First-principles data

## Ta4Mo3 (I4/mmm)
DFT (r2SCAN) results
lattice parameter a: 3.229 Å
cell length c: 22.66 Å
density: 14.22 g/cm^3
mean nearest-neighbour (NN) spacing: 2.774 Å
minimum distance from Mo to its nearest neighbors: 2.762 Å
maximum distance from Mo to its first-shell neighbors: 2.802 Å

## NbBiO$_{4}$ (C2/c)
DFT (PBEsol) results
K$_{0}$: 145 GPa

## LaSiP$_{3}$ (P2$_{1}$/c), arsenic-on-phosphorus substitution (AsP), lattice site 4e (0.32, 0.71, 0.74), growth environment where the defect forms most readily
r2SCAN with HSE06 band edges results
midgap formation energy: 0.00 eV

## Np$_{2}$RhRbS$_{4}$ (Cmcm)
DFT (r2SCAN) results
Drude plasma energy ħΩ_p: 1.68 eV
v$_{F}$,rms: 2.63 ×10⁵ m/s
ρ$_{0}$ × λ: 51.7 ×10⁻¹⁶ Ω m²
lowest plasma frequency ω$_{p}$: 0.36 eV
maximum plasma frequency: 2.65 eV
electrical resistivity times electron mean free path (ρ·λ) for transport along the best axis: 22.1 ×10⁻¹⁶ Ω m²

## ReNb$_{2}$Ta (Immm), (112) facet
RPBE results
ΔE_H (RPBE): -0.81 eV
ΔE_N (RPBE): -1.91 eV
hydrogen adsorption energy minus nitrogen adsorption energy calculated with the RPBE functional: 1.10 eV

## ZnPa$_{2}$Si$_{3}$ (P-6m2)
DFT (r2SCAN) results
dip position in the reflection spectrum: 670 nm
reflectivity at the dip wavelength: 46 %

## Sn$_{6}$In$_{2}$Ca (C2/m)
DFT (r2SCAN) results
Re ε$_{r}$ at 633 nm wavelength: -30
Im(ε) at 633 nm: 28

## SnCdK$_{2}$Br$_{6}$ (R3)
DFT (r2SCAN) results
m$_{e}$*: 0.40 m_e